We ran DFT (r2SCAN) on Co2HfGe (Cmcm) and found that its energy above hull is 49 meV/atom, its cohesive energy is 5.35 eV/atom, its density is 10.8 g/cm³ and its formation energy with spin-orbit coupling is -0.425 eV/atom.
We ran r²SCAN+rVV10 on Bi1 Na2 Se4 Tl1 (P2/m, no. 10) and found that its energy above hull is 19 meV/atom, its cohesive energy is 3.00 eV/atom, its density is 6.27 g/cm³ and its formation energy with spin-orbit coupling is -0.707 eV/atom.
We ran r²SCAN+U on monoclinic Ba₂CoSi₂O₇ and found that its energy above hull is 0.0 meV/atom and its density is 4.64 g/cm³.
When Cu4 K2 S9 Sc4 (C2/m, no. 12) is calculated with DFT (r2SCAN), the energy above hull is 0.0 meV/atom, the cohesive energy is 4.70 eV/atom and the density is 3.65 g/cm³.